cerium cobalt boride (CeCoB4) [P4/mmm, No. 123] was studied in HSE06 hybrid DFT, where its computed band gap equals 0.00 eV.
Hole carriers in potassium palladium arsenide (K2PdAs2) [Cmcm, No. 63] was studied in r²SCAN + spin-orbit coupling (remark: The undoped crystal's own electrons and holes change the coefficient by 10 μV/K or more up to 10¹⁸ per cm³ at 600 K and up to 10¹⁹ at 900 K, and the second set's often at heavier doping and lower temperature too. Those values hang on the gap, and on giving electrons and holes the same relaxation time. r2SCAN usually makes a gap too narrow. HSE06 gives these bands a gap of 1.53 eV), where its thermopower at 300 K for a doping level of 1e+18 cm⁻³ equals 652 uV/K, its thermopower at 300 K for a doping level of 1e+19 cm⁻³ equals 454 uV/K, its thermopower at 300 K for a doping level of 1e+20 cm⁻³ equals 254 uV/K and its thermopower at 300 K for a doping level of 1e+21 cm⁻³ equals 50 uV/K.
Within r2SCAN meta-GGA, sodium praseodymium oxide (NaPrO2) [I41/amd, No. 141] is found to have a Froehlich coupling parameter of the electron polaron of 2.15, a polaron binding energy for electrons of 130 meV, an electron-polaron mass m_pol of 0.63 m_0, a valence-band Fröhlich constant of 5.16 and an average energy of the polar longitudinal-optic modes of 58 meV.
Within r²SCAN+U, thallium plutonium fluoride (TlPuF4) [P4/mmm, No. 123] is found to have an energy above the hull (EAH) of 32 meV/atom and a density of 8.15 g/cm^3.
the HgCdTe2(112) [P-4m2] [zincblende (110)]/ZrO2(100) [P42/nmc] interface was studied in r²SCAN+rVV10 with HSE06 band edges, where its valence band offset ΔEv (positive if lower in ZrO2) equals 3.13 eV and its conduction band offset ΔEc (positive if lower in ZrO2) equals -2.13 eV.
Within r2SCAN meta-GGA, potassium palladium hydride (K2PdH4) [I4/mmm, No. 139] is found to have a Froehlich coupling parameter of the electron polaron of 4.18, a polaron binding energy for electrons of 129 meV, an electron-polaron mass m_pol of 2.8 m_0 and an average energy of the polar longitudinal-optic modes of 29 meV.
Ba2Pd4ZnGa3 [P-4m2] was studied in r2SCAN meta-GGA, where its electron occupation of the 4s subshell per gallium atom equals 1.4, its DOS-weighted average of E − EF over occupied Ga 4s states equals -6.28 eV, its electron occupation of the 4p subshell per gallium atom equals 2.3 and its DOS-weighted average of E − EF over occupied Ga 4p states equals -2.56 eV.
SnTe [Cmcm] was studied in r²SCAN+rVV10, where its ε″ (interband, 3 eV) equals 15 and its ε″ (interband, 5 eV) equals 5.3.
The arsenic vacancy (V_As) in As3Ga5Se3 [Pmm2, No. 25] was studied in HSE06 hybrid DFT (remark: further charges may be stable), where its (+1/-1) transition level above the valence band equals 0.63 eV, its (+1/-1) transition level below the conduction band equals 0.84 eV, its (-1/-2) double acceptor level above the valence band equals 1.39 eV and its (-1/-2) double acceptor level below the conduction band equals 0.08 eV.
Hg3BeTe4 [I-42m] was studied in r²SCAN+rVV10, where its bulk elastic modulus equals 47 GPa.
Within r²SCAN + spin-orbit coupling, holes in Al2CS [I-42d] is found to have a thermopower at 300 K for a doping level of 1e+18 cm⁻³ of 630 uV/K, a thermopower at 300 K for a doping level of 1e+19 cm⁻³ of 432 uV/K, a thermopower at 300 K for a doping level of 1e+20 cm⁻³ of 242 uV/K and a thermopower at 300 K for a doping level of 1e+21 cm⁻³ of 101 uV/K.
Al7N2P4As [R3m] was studied in PET-OMat-S (machine-learned potential), where its lowest optical phonon frequency at Γ (imaginary shown as negative) equals 49.23 cm-1.
Within r2SCAN meta-GGA, weberite-type Dy3O7Ta [C2221, No. 20] is found to have a conduction-band effective mass of 1.60 m_0.
barium vanadium oxide (Ba2V3O9) [P21, No. 4] (uniaxial strain ∥ [001]: +1.5%) was studied in HSE06 hybrid DFT, where its highest spin moment of any atom equals 0.781 Bohr magnetons, its E(ε) − E(0) equals 1.036 meV/atom and its uniaxial stress (+ tensile, − compressive) equals 1.507 GPa.
TiTaAl6 intermetallic [P4/mmm, No. 123] was studied in r2SCAN meta-GGA, where its electronic density of states near the Fermi level (within about 0.2 eV) equals 0.258 states/eV per atom.
titanium lead boride (Ti3PbB) [Pm-3m, No. 221] (lattice parameters set to Ti3GaB values) was studied in mBEEF, where its electronic density of states near the Fermi level (within about 0.2 eV) equals 0.654 states/eV per atom and its highest spin moment of any atom equals 0.001 Bohr magnetons.
yttrium platinum silicide (Y2Pt5Si2) [P4/mmm, No. 123] was studied in DFT (PBEsol), where its elastic stiffness coefficient c44 equals 90.41 GPa, its Poisson's ratio (Hill) equals 0.336, its longitudinal acoustic velocity (polycrystalline average) equals 4.440 km s⁻¹, its transverse elastic wave velocity in the polycrystal equals 2.208 km s⁻¹ and its Debye temperature (elastic) equals 288.1 K.
Within DFT (PBEsol), TiNb2Ru [F-43m] (at 9 GPa) is found to have a lowest optical phonon frequency at Γ (imaginary shown as negative) of 201.4 cm-1.
CaMgIn6 intermetallic [P-6m2, No. 187] was studied in r2SCAN meta-GGA, where its width of the photon-energy range with hyperbolic dispersion equals 0.00 eV and its mean ε2 over 800–2500 nm (interband only, no Drude term) equals 77.
C7H2AgI3O2 [P21/c] was studied in r²SCAN+rVV10, where its energy above the hull (EAH) equals 350 meV/atom, its cohesive energy equals 4.83 eV per atom, its density equals 3.89 g/cm^3 and its spin-orbit-corrected formation energy per atom equals -0.034 eV per atom.
FeNi9Pt2 intermetallic [P4/mmm, No. 123] was studied in r2SCAN meta-GGA, where its net magnetization equals 0.90 T and its electron spin polarisation at εF equals -68 %.
β-zirconium oxyphosphate(201) (terminated by O (out of ZrO) over 2 O, OP, Zr (out of ZrO) and O, from the bulk band edges) was studied in r2SCAN meta-GGA, where its surface electron affinity (EA) equals 3.71 eV.
Within r²SCAN + spin-orbit coupling, hole carriers in calcium gold antimonide (CaAuSb) [P63/mmc, No. 194] (remark: The undoped crystal's own electrons and holes change the coefficient by 10 μV/K or more up to 10²⁰ per cm³ at 300 K, up to 10²⁰ at 600 K and up to 10²⁰ at 900 K, and the second set's often at heavier doping and lower temperature too. Those values, of which some even have their sign reversed, hang on the overlap, and on giving electrons and holes the same relaxation time. r2SCAN can close a real gap) is found to have a maximum power factor per unit relaxation time (PF/τ) at 300 K of 4.1 ×10¹⁰ W/(m K² s), a maximum power factor per unit relaxation time (PF/τ) at 600 K of 6.6 ×10¹⁰ W/(m K² s) and a maximum power factor per unit relaxation time (PF/τ) at 900 K of 14 ×10¹⁰ W/(m K² s).
Within DD-RSH-CAM, Sn on In's site in Cu2InAlS4 [I-42m] is found to have a (+1/0) donor level above the valence band of 1.64 eV, a (+1/0) donor level below the conduction band of 0.77 eV, a (0/-1) acceptor level above the valence band of 1.89 eV and a (0/-1) acceptor level below the conduction band of 0.52 eV.